| formula | symmetry | case | functional | remark | result |
|---|---|---|---|---|---|
| Ca2PtO4 | Cmmm | at 3 GPa | DFT (PBEsol) | doubtful | orientationally averaged effective hole mass (harmonic average) 1.626 m_e |
| monoclinic Pt3S8Sn | C2/m, #12 | - | r2SCAN+rVV10 | doubtful | orientationally averaged effective hole mass (harmonic average) 1.460 m_e |
| cubic Cs2F6NNa | Fm-3m, #225 | - | r2SCAN meta-GGA | doubtful | orientationally averaged effective hole mass (harmonic average) 7.219 m_e |
| HfPt2Se5Te | Cm | - | mTASK | - | orientationally averaged effective hole mass (harmonic average) 0.782 m_e |
| scrutinyite-type tin(IV) oxide | - | -3% biaxial strain in the (100) plane | SCAN | - | orientationally averaged effective hole mass (harmonic average) 1.455 m_e; median energy of optical transitions 9.901 eV; E(ε) − E(0) 16.46 meV per atom; mean biaxial stress (tension positive) -7.474 GPa |
| tetragonal F4La2S2Sr | I4/mmm, #139 | - | r2SCAN meta-GGA | - | orientationally averaged effective hole mass (harmonic average) 0.667 m_e |
| monoclinic C10H8N2 | P2_1/c, #14 | - | r2SCAN+D3(BJ) | doubtful | orientationally averaged effective hole mass (harmonic average) 3.978 m_e |
| C6H8As2 | P21/c | - | r2SCAN+D3(BJ) | - | orientationally averaged effective hole mass (harmonic average) 0.429 m_e |
| triclinic CdCu2Ga2S6Zn | P1, #1 | +1.2% biaxial strain in the (001) plane | BEEF-vdW | - | orientationally averaged effective hole mass (harmonic average) 0.421 m_e |
| Lu2Si2O7 | C2/m | at 1.5 GPa | r2SCAN meta-GGA | - | orientationally averaged effective hole mass (harmonic average) 2.710 m_e |
| orthorhombic Li2O (dilithium oxide) | Pnma, #62 | at 8 GPa | DFT (PBEsol) | - | orientationally averaged effective hole mass (harmonic average) 1.476 m_e |
| hexagonal CuSc3Se7Si | P6_3, #173 | - | N12 | - | orientationally averaged effective hole mass (harmonic average) 0.541 m_e |
| rhombohedral CaH2Pt | R-3m, #166 | - | WC | - | orientationally averaged effective hole mass (harmonic average) 0.268 m_e |
| tetragonal B4GaP4Sb | I-4, #82 | - | DFT (PBEsol) | - | orientationally averaged effective hole mass (harmonic average) 0.359 m_e; isotropic shear modulus μ (Hill approximation) 111.4 GPa; Hill-averaged Young's modulus 261.8 GPa; second-order elastic constant C11 263.7 GPa; second-order elastic constant C12 58.11 GPa |
| monoclinic BiLaO4 | C2/c, #15 | - | DFT (PBEsol) | doubtful | orientationally averaged effective hole mass (harmonic average) 2.221 m_e |
| orthorhombic HgMg3Se2Te2 | Cmm2, #35 | - | DFT-LDA | - | orientationally averaged effective hole mass (harmonic average) 0.262 m_e |